DFT results

compound	symmetry	system	theory	remark	result
Sr3Ga2As4	C2/c	holes	r²SCAN+SOC	-	thermopower S with 1e+18 carriers/cm³ at 300 K 364 μV K⁻¹; thermopower S with 1e+19 carriers/cm³ at 300 K 180 μV K⁻¹; thermopower S with 1e+20 carriers/cm³ at 300 K 60 μV K⁻¹; thermopower S with 1e+21 carriers/cm³ at 300 K 22 μV K⁻¹
orthorhombic NbMg₂LaN₄	Pmn2₁, orthorhombic	free carriers (electrons)	HSE06+SOC	-	thermopower S with 1e+18 carriers/cm³ at 300 K -441 μV K⁻¹; thermopower S with 1e+19 carriers/cm³ at 300 K -248 μV K⁻¹; thermopower S with 1e+20 carriers/cm³ at 300 K -87 μV K⁻¹; thermopower S with 1e+21 carriers/cm³ at 300 K -49 μV K⁻¹
cubic Pb₃Ca	Pm3̄m, cubic	free holes	r²SCAN+SOC	The undoped crystal's own electrons and holes change the coefficient by 10 μV/K or more up to 10²⁰ per cm³ at 300 K, up to 10²¹ at 600 K and up to 10²¹ at 900 K, and the second set's often at heavier doping and lower temperature too. Those values, of which some even have their sign reversed, hang on the overlap, and on giving electrons and holes the same relaxation time. r2SCAN can close a real gap. HSE06 gives these bands no gap	thermopower S with 1e+18 carriers/cm³ at 300 K -16 μV K⁻¹; thermopower S with 1e+19 carriers/cm³ at 300 K -16 μV K⁻¹; thermopower S with 1e+20 carriers/cm³ at 300 K -15 μV K⁻¹; thermopower S with 1e+21 carriers/cm³ at 300 K 9 μV K⁻¹
tetragonal AgLaF₄	P4/mmm, tetragonal	free carriers (electrons)	HSE06+SOC	-	thermopower S with 1e+18 carriers/cm³ at 300 K -420 μV K⁻¹; thermopower S with 1e+19 carriers/cm³ at 300 K -228 μV K⁻¹; thermopower S with 1e+20 carriers/cm³ at 300 K -77 μV K⁻¹
tetragonal InRbTe₂	I4/mcm, tetragonal	free carriers (electrons)	HSE06+SOC	-	thermopower S with 1e+18 carriers/cm³ at 300 K -346 μV K⁻¹; thermopower S with 1e+19 carriers/cm³ at 300 K -166 μV K⁻¹; thermopower S with 1e+20 carriers/cm³ at 300 K -81 μV K⁻¹; thermopower S with 1e+21 carriers/cm³ at 300 K -42 μV K⁻¹
La3Ta2N5Se2	I4/mmm	holes	r²SCAN+SOC	The undoped crystal's own electrons and holes change the coefficient by 10 μV/K or more up to 10¹⁹ per cm³ at 600 K and up to 10²⁰ at 900 K, and the second set's often at heavier doping and lower temperature too. Those values, of which some even have their sign reversed, hang on the gap, and on giving electrons and holes the same relaxation time. r2SCAN usually makes a gap too narrow. HSE06 gives these bands a gap of 0.72 eV	thermopower S with 1e+18 carriers/cm³ at 300 K 410 μV K⁻¹; thermopower S with 1e+19 carriers/cm³ at 300 K 225 μV K⁻¹; thermopower S with 1e+20 carriers/cm³ at 300 K 93 μV K⁻¹; thermopower S with 1e+21 carriers/cm³ at 300 K 45 μV K⁻¹
hexagonal Ca₃As₂P	P6̄2m, hexagonal	free carriers (electrons)	r²SCAN+SOC	The undoped crystal's own electrons and holes change the coefficient by 10 μV/K or more up to 10¹⁹ per cm³ at 300 K, up to 10¹⁹ at 600 K and up to 10²⁰ at 900 K, and the second set's often at heavier doping and lower temperature too. Those values hang on the gap, and on giving electrons and holes the same relaxation time. r2SCAN usually makes a gap too narrow. HSE06 gives these bands a gap of 0.37 eV	thermopower S with 1e+18 carriers/cm³ at 300 K -236 μV K⁻¹; thermopower S with 1e+19 carriers/cm³ at 300 K -259 μV K⁻¹; thermopower S with 1e+20 carriers/cm³ at 300 K -119 μV K⁻¹; thermopower S with 1e+21 carriers/cm³ at 300 K -28 μV K⁻¹
CsK2Sb	Fm-3m	electrons	HSE06+SOC	-	thermopower S with 1e+18 carriers/cm³ at 300 K -265 μV K⁻¹; thermopower S with 1e+19 carriers/cm³ at 300 K -106 μV K⁻¹; thermopower S with 1e+20 carriers/cm³ at 300 K -80 μV K⁻¹
orthorhombic HgMg₃O₄	Cmmm, orthorhombic	free carriers (electrons)	HSE06+SOC	-	thermopower S with 1e+18 carriers/cm³ at 300 K -327 μV K⁻¹; thermopower S with 1e+19 carriers/cm³ at 300 K -146 μV K⁻¹; thermopower S with 1e+20 carriers/cm³ at 300 K -40 μV K⁻¹
orthorhombic MgBa₂P₂	Cmc2₁, orthorhombic	free holes	HSE06+SOC	-	thermopower S with 1e+18 carriers/cm³ at 300 K 464 μV K⁻¹; thermopower S with 1e+19 carriers/cm³ at 300 K 271 μV K⁻¹; thermopower S with 1e+20 carriers/cm³ at 300 K 118 μV K⁻¹; thermopower S with 1e+21 carriers/cm³ at 300 K 61 μV K⁻¹
MgBeSe2	I-42d	electrons	HSE06+SOC	-	thermopower S with 1e+18 carriers/cm³ at 300 K -369 μV K⁻¹; thermopower S with 1e+19 carriers/cm³ at 300 K -182 μV K⁻¹; thermopower S with 1e+20 carriers/cm³ at 300 K -53 μV K⁻¹
orthorhombic InAg₂F₅	Cmcm, orthorhombic	free carriers (electrons)	HSE06+SOC	-	thermopower S with 1e+18 carriers/cm³ at 300 K -413 μV K⁻¹; thermopower S with 1e+19 carriers/cm³ at 300 K -222 μV K⁻¹; thermopower S with 1e+20 carriers/cm³ at 300 K -72 μV K⁻¹